Calculated properties

Compound  Symmetry  Theory  Remark  Net moment per formula unit [μB]
orthorhombic ScOI  Pmmn  r²SCAN  -  0.00
tetragonal CePt₃B  P4mm  r²SCAN  -  0.92
tetragonal Tl₂Ra₂Cu₂HgO₈  I4mm  r2SCAN+U  -  0.00
rhombohedral VMoS₂Te₂  R3m  r2SCAN+D3(BJ)  another spin order may be lower  0.98
orthorhombic Ag₂BeSiO₄  Pca2₁  HSE  -  0.00
hexagonal BaAgP  P6₃/mmc  r2SCAN+rVV10  -  0.00
Li3Ca2Cl7  P-1  r2SCAN+rVV10  -  0.00
monoclinic Na₂CrCl₄  P2₁/c  r2SCAN+U+rVV10  -  0.00
ThNF  R-3m  r2SCAN+rVV10  -  0.00
rhombohedral Cr₂Te₃  R-3  LDA  -  0.07
monoclinic (C₂H₃N)₂(Br₂)  C2/m  HSE06+D3  -  0.00
L12 Fe₃Ni  Pm-3m  GGA-PBE  -  5.95